Task: estimate the r²SCAN+rVV10 result for Ti2Te3 (R-3c).
Answer: density of states at the Fermi level 0.41 per eV per atom

Q: What does DFT-r2SCAN give for C3 P1 Ti4 (P63/mmc)?
A: The density of states at the Fermi level is 0.31 per eV per atom.

Task: estimate the DFT-r2SCAN result for Al3 Ge4 Mg1 Sr2 (P-4m2).
Answer: density of states at the Fermi level 0.27 per eV per atom

Q: What does DFT-r2SCAN give for Ge1 Nb1 Ta1 (Pnma)?
A: The density of states at the Fermi level is 0.34 per eV per atom.

Task: estimate the DFT-r2SCAN result for Cu2 Pd2 Pt3 (C2/m).
Answer: density of states at the Fermi level 1.07 per eV per atom

Q: What does DFT-r2SCAN give for Ga5 Mg4 (C2/m)?
A: The density of states at the Fermi level is 0.29 per eV per atom.

Task: estimate the DFT-r2SCAN result for Ba5 F1 Si3 (I4/mcm).
Answer: density of states at the Fermi level 0.63 per eV per atom

Q: What does DFT-r2SCAN give for Fe2Sb3As (Pm)?
A: The density of states at the Fermi level is 0.29 per eV per atom.